Simulation summary

| Compound | Symmetry | Method | Result |
|---|---|---|---|
| monoclinic InTeS | P2₁/c, monoclinic | r2SCAN+rVV10 shifted to the HSE06 gap | refractive index at 589 nm (along a) 3.50; refractive index at 589 nm (along c) 4.51; refractive index at 589 nm (along b) 5.33 |
| monoclinic MoLaCa₂O₆ | P2₁/c, monoclinic | r2SCAN+U shifted to the HSE06 gap | refractive index at 589 nm (at 47° from c) 1.88; refractive index at 589 nm (along b) 2.04; refractive index at 589 nm (at 13° from a) 2.22 |
| triclinic In₄Bi₃S₁₀ | P1̄, triclinic | r2SCAN shifted to the HSE06 gap | refractive index at 589 nm (at 20° from c) 3.56; refractive index at 589 nm (at 14° from b) 3.71; refractive index at 589 nm (nearly perpendicular to the bc plane) 3.83 |
| rhombohedral rhodium trifluoride (RhF₃) | R3̄c, rhombohedral | r2SCAN shifted to the HSE06 gap | refractive index at 589 nm (across c) 2.17; refractive index at 589 nm (along c) 2.25 |
| BaZnH4 | I41/amd | r2SCAN shifted to the HSE06 gap | refractive index at 589 nm (across c) 2.10; refractive index at 589 nm (along c) 2.08 |
| monoclinic C₆H₂₂B₁₀Ge₂ | P2/c, monoclinic | r2SCAN+rVV10 shifted to the HSE06 gap | refractive index at 589 nm (nearly perpendicular to the bc plane) 1.81; refractive index at 589 nm (along b) 1.82; refractive index at 589 nm (at 7° from c) 1.83 |
| orthorhombic Mn₂LuO₅ | Pbam, orthorhombic | r2SCAN+U shifted to the HSE06 gap | refractive index at 589 nm (along a) 2.27; refractive index at 589 nm (along b) 2.41; refractive index at 589 nm (along c) 2.46 |
| AcGa(PO4)2 | P-3 | r2SCAN shifted to the HSE06 gap | refractive index at 589 nm (across c) 1.74; refractive index at 589 nm (along c) 1.75 |
| tetragonal VTl₂Cl₅F | I4mm, tetragonal | r2SCAN+U+rVV10 shifted to the HSE06 gap | refractive index at 589 nm (across c) 2.21; refractive index at 589 nm (along c) 2.31 |
| C12H11NO4 | P-1 | r2SCAN+rVV10 shifted to the HSE06 gap | refractive index at 589 nm (at 15° from a) 1.59; refractive index at 589 nm (at 33° from b) 1.79; refractive index at 589 nm (at 33° from c) 1.94 |
| monoclinic NpMnNa₂Cl₈ | P2/m, monoclinic | r2SCAN+U+rVV10 shifted to the HSE06 gap | refractive index at 589 nm (at 34° from a) 1.77; refractive index at 589 nm (at 37° from c) 1.83; refractive index at 589 nm (along b) 1.85 |
| HgSnTeO6 | P-31c | r2SCAN shifted to the HSE06 gap | refractive index at 589 nm (across c) 2.11; refractive index at 589 nm (along c) 2.09 |